Computed values

Within r2SCAN, the 119Sn nuclear gamma resonance (NGR) spectrum of hexagonal InLa₅Sn₃ (P6₃/mcm) is found to have a δIS (Sn, rel. to CaSnO₃ or SnO₂) of 1.93 mm/s, a ΔEQ(Sn) of 0.61 mm/s, a principal EFG component Vzz at the Sn site of -7.38 ×10²¹ V/m² and an electric field gradient asymmetry η at the tin nucleus of 0.00.
Within r2SCAN, the 119Sn nuclear gamma resonance (NGR) spectrum of hexagonal LaRh₆SiSn₃ (P6̄m2) is found to have a δIS (Sn, rel. to CaSnO₃ or SnO₂) of 1.66 mm/s, a ΔEQ(Sn) of -1.04 mm/s, a principal EFG component Vzz at the Sn site of 12.0 ×10²¹ V/m² and an electric field gradient asymmetry η at the tin nucleus of 0.56.
Within r2SCAN, the 119Sn nuclear gamma resonance (NGR) spectrum of tetragonal Rh₂SnZn (P4/mmm) is found to have a δIS (Sn, rel. to CaSnO₃ or SnO₂) of 1.29 mm/s, a ΔEQ(Sn) of -0.04 mm/s, a principal EFG component Vzz at the Sn site of 0.47 ×10²¹ V/m² and an electric field gradient asymmetry η at the tin nucleus of 0.00.
The 119Sn nuclear gamma resonance (NGR) spectrum of monoclinic Pd₃Sn₂Sr₂ (C2/m) was studied in r2SCAN, where its δIS (Sn, rel. to CaSnO₃ or SnO₂) equals 1.82 mm/s, its ΔEQ(Sn) equals 0.55 mm/s, its principal EFG component Vzz at the Sn site equals -6.45 ×10²¹ V/m² and its electric field gradient asymmetry η at the tin nucleus equals 0.34.
The 119Sn nuclear gamma resonance (NGR) spectrum of orthorhombic Au₁₄PdSn (Amm2) was studied in r2SCAN, where its δIS (Sn, rel. to CaSnO₃ or SnO₂) equals 1.96 mm/s, its ΔEQ(Sn) equals 0.58 mm/s, its principal EFG component Vzz at the Sn site equals -6.77 ×10²¹ V/m² and its electric field gradient asymmetry η at the tin nucleus equals 0.51.
The 119Sn nuclear gamma resonance (NGR) spectrum of hexagonal SeSn₃Y₅ (P6₃/mcm) was studied in r2SCAN, where its δIS (Sn, rel. to CaSnO₃ or SnO₂) equals 1.80 mm/s, its ΔEQ(Sn) equals -0.91 mm/s, its principal EFG component Vzz at the Sn site equals 10.9 ×10²¹ V/m² and its electric field gradient asymmetry η at the tin nucleus equals 0.18.
Within r²SCAN+rVV10, the 119Sn nuclear gamma resonance (NGR) spectrum of monoclinic GaNSnSr₂ (P2₁/m) is found to have a δIS (Sn, rel. to CaSnO₃ or SnO₂) of 1.90 mm/s, a ΔEQ(Sn) of -0.54 mm/s, a principal EFG component Vzz at the Sn site of 6.45 ×10²¹ V/m² and an electric field gradient asymmetry η at the tin nucleus of 0.18.
Within r2SCAN, the 119Sn nuclear gamma resonance (NGR) spectrum of tetragonal Au₃SnSr (I4mm) is found to have a δIS (Sn, rel. to CaSnO₃ or SnO₂) of 1.85 mm/s and a ΔEQ(Sn) of 0.06 mm/s.
Within r2SCAN, the 119Sn nuclear gamma resonance (NGR) spectrum of hexagonal Mo₁₅S₁₉Sn₂ (P6₃/m) is found to have a δIS (Sn, rel. to CaSnO₃ or SnO₂) of 3.70 mm/s, a ΔEQ(Sn) of 1.26 mm/s, a principal EFG component Vzz at the Sn site of -15.2 ×10²¹ V/m² and an electric field gradient asymmetry η at the tin nucleus of 0.00.
Within r2SCAN, the 119Sn nuclear gamma resonance (NGR) spectrum of rhombohedral Al₃Ca₂Sn (R3̄m) is found to have a δIS (Sn, rel. to CaSnO₃ or SnO₂) of 1.89 mm/s, a ΔEQ(Sn) of -1.08 mm/s, a principal EFG component Vzz at the Sn site of 13.0 ×10²¹ V/m² and an electric field gradient asymmetry η at the tin nucleus of 0.00.
The 119Sn nuclear gamma resonance (NGR) spectrum of orthorhombic Cl₇Na₃Sn₂ (Cmc2₁) was studied in r²SCAN+rVV10, where its δIS (Sn, rel. to CaSnO₃ or SnO₂) equals 4.05 mm/s, its ΔEQ(Sn) equals 0.57 mm/s, its principal EFG component Vzz at the Sn site equals -6.80 ×10²¹ V/m² and its electric field gradient asymmetry η at the tin nucleus equals 0.23.
The 119Sn Mössbauer spectrum of Mg2Ir3Sn (R-3m) was studied in r2SCAN, where its δIS (Sn, rel. to CaSnO₃ or SnO₂) equals 1.43 mm/s, its ΔEQ(Sn) equals 1.64 mm/s, its principal EFG component Vzz at the Sn site equals -19.8 ×10²¹ V/m² and its electric field gradient asymmetry η at the tin nucleus equals 0.00.